Simulation summary

NaLi2CuF6 in R3
functional: DFT (r2SCAN)
magnetization: 0.22 T

barium cobalt arsenide (BaCo4As12) in Im-3
functional: DFT (r2SCAN)
magnetization: 0.079 T
spin polarization P at the Fermi energy: 100 %

thallium plutonium chloride (Tl2Pu2Cl7) in Cmmm
functional: r2SCAN+rVV10
magnetization: 0.39 T
spin polarization P at the Fermi energy: 100 %

Pa2NHTe2 in Ibam
functional: DFT (r2SCAN)
magnetization: 0.19 T
spin polarization P at the Fermi energy: 99 %

LaCo2GeP in I4mm
functional: DFT (r2SCAN)
magnetization: 0.25 T
spin polarization P at the Fermi energy: -10 %

calcium magnesium manganese oxide (CaMg30MnO32) in P4/mmm
functional: r2SCAN+U
magnetization: 0.096 T

silver copper fluoride (AgCu3F9) in P2_1/m
functional: DFT (r2SCAN)
magnetization: 0.12 T
spin polarization P at the Fermi energy: -60 %

C10H12CuN4O6S2 in P-1
functional: r2SCAN+rVV10
magnetization: 0.033 T